| Crystal | Symmetry | Functional | Result |
|---|---|---|---|
| Mg(OH)2·H2O | P2_1 | r²SCAN+D3 | volume of the conventional unit cell (Z = 2) 120.8 Å³ |
| Na2Sn4O9 | P-3c1 | r²SCAN+rVV10 | volume of the conventional unit cell (30 atoms) 366.0 Å³; volume per atom 12.20 Å³ |
| Sr4In2Ge2BiAs | Pm | PBEsol | volume of the conventional unit cell 309.6 Å³; number of atoms in the cell 10 |
| LaNiC | P42/mmc | r2SCAN | volume of the conventional unit cell (6 atoms) 103.7 Å³ |
| LiLaTe2 | P3m1 | PBE | volume of the conventional unit cell 140.0 Å³; number of atoms in the cell 4 |
| Y3Sb5O12 | I-43m | r²SCAN+rVV10 | volume of the conventional unit cell 1234 Å³; number of formula units Z 4 |
| CuZrPO5 | C2/c | r2SCAN | volume of the conventional unit cell 419.4 Å³; number of atoms in the cell 32; volume per atom 13.11 Å³ |
| Ga8Te3Se3S2 | Pm | SevenNet-l3i5+D3(BJ) (machine-learned potential) | volume of the conventional unit cell (16 atoms) 417.3 Å³ |
| Cu3Ti2Nb2O12 | Pn-3 | r²SCAN+U | volume of the conventional unit cell 412.3 Å³; number of atoms in the cell 38; volume per atom 10.85 Å³ |
| HfNbO4 | C2/m | r2SCAN | volume of the conventional unit cell (24 atoms) 330.3 Å³ |
| MgV2B6 | P6/mmm | r2SCAN | volume of the conventional unit cell 73.52 Å³; number of atoms in the cell 9 |
| MoNi3 | Pm-3n | LDA | volume of the conventional unit cell (Z = 2) 90.62 Å³; volume per atom 11.33 Å³ |
| BaNd2Mn2O7 | I4/mmm | PBE+U | volume of the conventional unit cell 322.8 Å³; number of atoms in the cell 24 |
| BaPtF6 | R-3 | r2SCAN | volume of the conventional unit cell (hexagonal axes) 341.3 Å³; number of atoms in the cell 24; volume per atom 14.22 Å³ |
| CeNiC2 | Amm2 | AM05 | volume of the conventional unit cell (8 atoms) 99.92 Å³ |
| InAlTe3 | Cm | r2SCAN | volume of the conventional unit cell (Z = 4) 796.6 Å³ |
| NiPd3Sb2 | Cmc21 | r2SCAN | volume of the conventional unit cell 403.9 Å³; number of atoms in the cell 24 |
| stannite Cu2HgSiTe4 | - | PBEsol | volume of the conventional unit cell 438.0 Å³; number of atoms in the cell 16 |
| NaSr39Cu15ThO64 | P1 | r²SCAN+U | volume of the conventional unit cell 1710 Å³; number of formula units Z 1; volume per atom 14.25 Å³ |
| scheelite CaWO4 | - | r2SCAN | volume of the conventional unit cell (Z = 4) 314.1 Å³ |
| YAsSe | P4/nmm | r2SCAN | volume of the conventional unit cell 133.7 Å³; number of atoms in the cell 6 |
| Ga3AlSb3As | Pm | PBEsol | volume of the conventional unit cell (8 atoms) 217.4 Å³ |
| LaNbO4 | P-4m2 | PBEsol | volume of the conventional unit cell 74.15 Å³; number of formula units Z 1 |
| MnRuNiAl | F-43m | SevenNet-0 (machine-learned potential) | volume of the conventional unit cell (Z = 4) 204.6 Å³ |
| GeTeSe | P2_1/c | rev-vdW-DF2 | volume of the conventional unit cell (Z = 4) 360.9 Å³ |
| CsBaTaWO6 | F-43m | r2SCAN | volume of the conventional unit cell (Z = 4) 542.4 Å³ |
| Zn2SSe | P-4m2 | PBEsol | volume of the conventional unit cell 82.96 Å³; number of atoms in the cell 4 |
| Cu2Ga3 | P-3m1 | PBEsol+D3(BJ) | volume of the conventional unit cell 71.98 Å³; number of atoms in the cell 5 |
| CoPt7 | Fm-3m | EAM (force field) | volume of the conventional unit cell 463.8 Å³; number of atoms in the cell 32 |
| YAgS2 | C2/m | r2SCAN | volume of the conventional unit cell 374.7 Å³; number of formula units Z 4 |
| TiTeS | P3m1 | r²SCAN+rVV10 | volume of the conventional unit cell (6 atoms) 143.6 Å³; volume per atom 23.94 Å³ |
| SrBi2S4 | Cmcm | r2SCAN | volume of the conventional unit cell 738.1 Å³; number of atoms in the cell 28; volume per atom 26.36 Å³ |